formula & space group & case & measured & functional & remark & result \\
\hline
amorphous Sb25Se44S31 & - & - & - & r²SCAN+rVV10 & a learned potential made the glass; this method failed its lab check; its conductivities tend to be low & Allen-Feldman thermal conductivity at 300 K 0.147 W/(m K); thermal diffusivity at 300 K 0.109 mm²/s \\
RbGeIO6 & P312 & - & - & DFT-r2SCAN & - & elastic constant (C11) 188 GPa; elastic constant (C12) 82.3 GPa; elastic constant (C13) 19.4 GPa; elastic constant (C33) 60.1 GPa; elastic constant (C44) 15.5 GPa; elastic constant (C15) -6.5 GPa \\
YTiO3 & Cc & - & - & r²SCAN+U & - & mean on site force constant (Y) 239 N/m; mean on site force constant (Ti) 284 N/m; mean on site force constant (O) 182 N/m \\
HfTi2C2 & R-3m & - & - & DFT-r2SCAN & - & net magnetic moment 0.00 μB/atom \\
HfSc2Ga4 & Immm & using the HfTi2Ga4 cell parameters & - & DFT-PBEsol & - & mean distance to the nearest neighbour 2.570 Å; mean distance from the Sc site to its 7 nearest neighbours 2.746 Å \\
trechmannite (AgAsS2) & - & - & density 4.7 g/cm³ (trechmannite) & DFT-r2SCAN & - & energy above hull 0.0 meV/atom; cohesive energy 3.09 eV/atom; density 4.64 g/cm³ \\
Li6FeH8 & Fm-3m & - & - & r²SCAN shifted to the HSE06 gap & - & refractive index at long wavelengths 1.82; electronic permittivity 3.31; refractive index at 589 nm 1.86; Abbe number 27; onset of direct absorption at 1 per μm 3.54 eV; theoretical onset above band gap 0.43 eV \\
PtSnTe & Pca2_1 & As_Te defect & - & DFT-HSE06 & - & transition level above valence band (0/-1) 0.00 eV; transition level below conduction band (0/-1) 0.17 eV \\
ScPuI4 & P2/m & - & - & r²SCAN+rVV10 & - & net magnetic moment 0.00 μB/atom \\
CaWO4 & I41/a & interstitial Ca & - & r²SCAN with HSE06 band edges & further charges may be stable & transition level above valence band (+2/+1) 3.87 eV; transition level below conduction band (+2/+1) 1.82 eV; transition level above valence band (+1/0) 4.55 eV; transition level below conduction band (+1/0) 1.13 eV \\
Cd5HgSTe5 & Pmm2 & - & - & evGW0@r²SCAN & - & theoretical band gap 1.18 eV \\
Zr6CrSb2 & P-62m & - & - & DFT-PBEsol & - & formation energy -0.48 eV/atom \\
Sr2SnBiP & P2_1/m & electron transport & - & HSE06 + spin-orbit coupling & - & highest power factor over relaxation time (with a coefficient of at least 100 microvolt per K, 300 K) 2.7 ×10¹⁰ W/(m K² s); highest power factor over relaxation time (with a coefficient of at least 100 microvolt per K, 600 K) 7.5 ×10¹⁰ W/(m K² s) \\
SnS/WTeS vdW heterojunction & - & - & - & r²SCAN+rVV10 & - & binding energy 19.53 meV/Å²; spacing 3.273 Å; interface dipole -0.15 eV \\
HfNi4Pt & F-43m & - & - & DFT-HSE06 & - & theoretical band gap 0.00 eV \\
CoPtNi3Al3 & P4mm & Ni_Co^0 defect, 32 atoms per supercell, pure elements as reference & - & optB88-vdW & doubtful: it includes the strain energy of another functional's geometry & formation energy -0.01 eV \\